Calculated properties

| Compound | Space group | Method | Result |
|---|---|---|---|
| cerium titanium germanide CeTiGe | P4/nmm | r²SCAN | optical reflectivity R at 450 nm 47 %; optical reflectivity R at 550 nm 46 %; optical reflectivity R at 633 nm 49 %; optical reflectivity R at 650 nm 48 % |
| strontium calcium neptunium nitride Sr3CaNp2N6 | C2/m | r²SCAN | calculated min. direct gap 0.75 eV; calculated energy gap including spin-orbit interaction 0.63 eV |
| MnSn4Te5 | I4 | MACE-MPA-0 (machine-learned potential) | atomic volume 31.2 Å^3/atom |
| La3As5O12 | I-43m | r²SCAN | electron band mass 1.50 m_e |